## Zn5Cu3La2 (P-4m2, no. 115)
r2SCAN results
unit-cell volume (Z = 1): 184.7 Å³

## LaIr2Zn2 (I4/mmm)
HISS results
unit-cell volume (10 atoms): 186.2 Å³
volume per atom: 18.62 Å³

## Pd9Co3Ti3Sc (R-3m, no. 166)
r2SCAN results
cell volume (hexagonal axes): 686.9 Å³
number of atoms in the cell: 48

## HfGe7N8O4 (Imm2, no. 44)
PBEsol results
unit cell volume (Z = 2): 547.1 Å³

## PuTlI4 (C2/m, no. 12)
r2SCAN+rVV10 results
volume of the unit cell: 532.9 Å³
number of formula units Z: 2

## ordered Cs0.75Rb0.25F (Im-3m, no. 229)
PET-MAD-S 1.6 (machine-learned potential) results
cell volume: 369.1 Å³
number of atoms in the cell: 16

## SnCdLi2Te3Se (Cm, no. 8)
MACE-MPA-0 (machine-learned potential) results
unit cell volume (16 atoms): 509.9 Å³

## SrTiC (P42/m)
r2SCAN results
unit cell volume (12 atoms): 259.1 Å³

## ordered Sc0.5In0.5N (P-4m2, no. 115)
PBE results
conventional cell volume: 61.31 Å³
number of atoms in the cell: 4
volume per atom: 15.33 Å³

## MnCdTe2 (P-3m1, no. 164)
PET-OMat-S (machine-learned potential) results
cell volume: 107.1 Å³
number of atoms in the cell: 4

## ThGa2SrO6 (R3, no. 146)
r2SCAN results
cell volume V (hexagonal axes): 350.4 Å³
number of formula units Z: 3

## In4P2BiSb (P3m1, no. 156)
r2SCAN results
cell volume (8 atoms): 248.1 Å³

## RuTaLiSi (F-43m, no. 216)
PBEsol results
cell volume V (Z = 4): 214.6 Å³

## Al2In3N2P3 (R3m, no. 160)
PET-MAD-S 1.6 (machine-learned potential) results
cell volume (hexagonal axes, Z = 3): 576.9 Å³

## LaAu2AgGa2 (P-3m1)
PBEsol results
volume of the conventional unit cell (6 atoms): 120.1 Å³
volume per atom: 20.02 Å³

## NbTa3C5 (Cm, no. 8)
r2SCAN results
cell volume V (18 atoms): 218.0 Å³